At the HSE06 level, monoclinic Gd5Y3O12 [C2, No. 5] shows a theoretical bandgap of 5.32 eV.
According to r2SCAN, pekovite (SrSi2B2O8) has an energy offset between the first and second valence bands of 0.00 eV.
According to r2SCAN, tetragonal TbNi2Sb2 [P4/nmm, No. 129] has a density of electronic states at εF of 0.39 per eV per atom.
At the r2SCAN level, cubic YVNi4 [F-43m, No. 216] (remark: not the ground state) shows a total magnetic moment per atom of 0.43 μB/atom.
According to r2SCAN, orthorhombic PdP2O6 [Pmna, No. 53] (T/K = 300) has a third-order anharmonic force in classically sampled thermal configurations as a percent of the harmonic force of 13, a percent 4-phonon contribution to τ⁻¹ of heat-carrying phonons of 15 and a percentage of κ_lat carried by phonon coherences of 2.
According to r2SCAN+rVV10, CrV5F24 [P2] has a formation enthalpy of -3.08 eV/atom.
According to r2SCAN, cubic NaLiBaSn [F-43m, No. 216] has a theoretical bandgap of 0.00 eV.
According to PBEsol, MoPt2Ag [P4/mmm] has a formation enthalpy of -0.25 eV/atom.